Crystal & Symmetry & Case & Theory & Remark & Result \\
\hline
Li-Mn-Pt compound Li$_{5}$MnPt$_{6}$ & Immm, orthorhombic & spins antiparallel between neighbouring (110) planes & r²SCAN & - & D(E) averaged from about 0.4 eV below to about 0.4 eV above E$_{F}$ 0.382 states/eV per atom; largest single-site spin moment (m$_{max}$) 3.827 μB \\
ordered Sn$_{0.3}$Ge$_{0.6}$Si$_{0.1}$ & Cm, monoclinic & Pb-on-Sn substitution (site 1 of 3), substitution level 1/9 & HSE & - & D(E) averaged from about 0.4 eV below to about 0.4 eV above E$_{F}$ 0.018 states/eV per atom \\
chromium nitride & I4/m, tetragonal & W-on-Cr substitution, substitution level 1/12 & GGA-PBEsol & - & D(E) averaged from about 0.4 eV below to about 0.4 eV above E$_{F}$ 0.693 states/eV per atom \\
Sc6Fe3Zn3BC2 & C2/m & - & N12 & - & D(E) averaged from about 0.4 eV below to about 0.4 eV above E$_{F}$ 0.516 states/eV per atom \\
C1 Ge3 Si4 & Pmm2, orthorhombic & - & GFN1-xTB (tight binding) & - & D(E) averaged from about 0.4 eV below to about 0.4 eV above E$_{F}$ 0.089 states/eV per atom \\
ordered InP$_{0.875}$As$_{0.125}$ & Pmmm, orthorhombic & neutral interstitial P, supercell of 32 atoms & GGA-PBEsol & - & D(E) averaged from about 0.4 eV below to about 0.4 eV above E$_{F}$ 0.344 states/eV per atom \\
Zr2OsCo & R-3m & +3% biaxial strain in the (110) plane & GGA-PBEsol & not the ground state & D(E) averaged from about 0.4 eV below to about 0.4 eV above E$_{F}$ 0.666 states/eV per atom; largest single-site spin moment (m$_{max}$) 0.920 μB; energy difference ΔE with respect to the unstrained lattice 22.79 meV/atom; average in-plane stress (tensile positive) 7.017 GPa \\
titanium zirconium molybdenum selenide (Ti$_{2}$ZrMoSe$_{8}$) & P2/m, monoclinic & - & LDA & - & D(E) averaged from about 0.4 eV below to about 0.4 eV above E$_{F}$ 0.524 states/eV per atom; largest single-site spin moment (m$_{max}$) 0.000 μB; spin polarization near the Fermi level 0.62 % \\